formula, symmetry, method, result
Rb2MgSiTe4, I-42m, r2SCAN, volume of the unit cell 568.5 Å³; number of formula units Z 2
In7N2P4As, R3m, PBEsol, volume of the conventional unit cell (hexagonal axes) 955.6 Å³; number of formula units Z 3
B2 C2 Cu1 Li1, #164, SevenNet-l3i5 (machine-learned potential), volume of the unit cell 46.36 Å³; number of formula units Z 1; volume per atom 7.727 Å³
Fe1 Pd2 Sc1, #139, PBE, unit-cell volume (8 atoms) 127.9 Å³
Bi1 Na1 O6 Sr1 Ti1, #216, rMS-RPBEl, volume of the conventional unit cell (40 atoms) 535.3 Å³
germanium selenide (GeSe), #194, LDA, cell volume (Z = 2) 85.02 Å³
ZrTa2Si2, P4/mbm, r2SCAN, unit cell volume (10 atoms) 164.9 Å³
Ir2 Nd1, #227, r2SCAN, volume of the unit cell (Z = 8) 446.9 Å³
L12 CrPt3, #221, PBEsol, cell volume V (Z = 1) 57.60 Å³
Mg4 Na4 P1 Sb3, #8, PBEsol, volume of the unit cell 713.1 Å³; number of formula units Z 2
Au6 In1 Sb1, #139, WC, unit cell volume 302.6 Å³; number of atoms in the cell 16; volume per atom 18.91 Å³
H2 In1 O4 Ti1, #6, MACE-MPA-0 (machine-learned potential), conventional cell volume 77.96 Å³; number of formula units Z 1